| formula | space group | method | result |
|---|---|---|---|
| MnPd2Ga | I4/mmm | MACE-MPA-0 (machine-learned potential) | unit-cell volume 119.5 Å³; number of formula units Z 2 |
| LiMg2Ag | Fm-3m | PBE | unit cell volume (16 atoms) 297.4 Å³; volume per atom 18.59 Å³ |
| tetragonal K<sub>3</sub>PdH<sub>3</sub> | P4<sub>2</sub>/mnm | r²SCAN | conventional cell volume (Z = 8) 1184 Å³ |
| AgBSe2 | I-42d | r²SCAN | volume of the unit cell 305.8 Å³; number of atoms in the cell 16 |
| TaNb5C6 | C2/m | r²SCAN | cell volume V (24 atoms) 269.5 Å³ |
| CaTiO3 | R3c | r²SCAN | unit-cell volume (hexagonal axes, 30 atoms) 340.2 Å³ |
| tetragonal Sc<sub>3</sub>SeS | P4/nmm | r2SCAN+D4 | unit cell volume (10 atoms) 205.0 Å³; volume per atom 20.50 Å³ |
| orthorhombic Rb<sub>2</sub>Te<sub>2</sub> | Pbam | HSEsol | unit cell volume 306.5 Å³; number of formula units Z 2 |